Simulation summary

r²SCAN run on Ta4O5 (P42/nmc, tetragonal) finished: volume = 11.8 Å³/atom
r²SCAN run on IrPdSi (Pnma, orthorhombic) finished: resistivity times mean free path along worst axis = 24.3 ×10⁻¹⁶ Ω m²
r²SCAN with spin–orbit coupling run on Sb2TeSe2 (R-3m, rhombohedral), electron transport (remark: The undoped crystal's own electrons and holes change the coefficient by 10 μV/K or more up to 10¹⁸ per cm³ at 600 K and up to 10¹⁹ at 900 K, and the second set's often at heavier doping and lower temperature too. Those values hang on the gap, and on giving electrons and holes the same relaxation time. r2SCAN usually makes a gap too narrow. HSE06 gives these bands a gap of 0.50 eV) finished: highest power factor over relaxation time (with a coefficient of at least 100 microvolt per K, 300 K) = 9.7 ×10¹⁰ W/(m K² s)
r²SCAN+rVV10 with HSE06 band edges run on ZnMoTeO6 (P21212), Te on Zn's site, in the growth that favours it most (remark: further charges may be stable) finished: formation energy with Fermi level at valence band top (charge +2) = -3.42 eV
vdW-DF3-opt2 run on CdSb4Te7 (P-3m1, trigonal) finished: formation energy = -0.15 eV/atom
r²SCAN+rVV10 with HSE06 band edges run on CaAcAgTe3 (P21/m, monoclinic), Ag on the Ca site (Ag(Ca)) (remark: further charges may be stable) finished: transition level above valence band (0/-1) = 0.30 eV, transition level below conduction band (0/-1) = 1.18 eV
r²SCAN run on YTiIr2 (Fm-3m, cubic), Ir-193 Mossbauer data finished: isomer shift against Ir metal (Ir) = 1.27 mm/s, quadrupole splitting (Ir) = 0.00 mm/s
r²SCAN+rVV10 run on monoclinic CuAl (001) on rock-salt MgO (100) finished: shortest distance across = 2.17 Å, interface dipole = 1.75 eV